HSE06 run on As2 Au3 Cs1 K2 (space group No. 166) finished: density = 6.609 g/cm³, mean distance to the nearest neighbour = 2.905 Å, lattice constant a = 6.320 Å, lattice constant c = 20.74 Å, mean distance from K to its 14 nearest neighbours = 3.697 Å
r2SCAN run on a-Mo₀.₇₆Co₀.₂₄ (remark: a learned potential made the glass) finished: density = 9.855 g/cm³, mean coordination = 12.816, mean bond length = 2.788 Å, formation energy = 0.293 eV/atom
r2SCAN run on Cu2 Mo1 O4 (space group No. 125) finished: density = 5.08 g/cm³, energy above competing phases = 88 meV/atom, cohesive energy = 4.87 eV/atom
r2SCAN run on Al1 Au1 O5 Y2 (space group No. 157) finished: density = 6.49 g/cm³, energy above competing phases = 87 meV/atom, cohesive energy = 6.32 eV/atom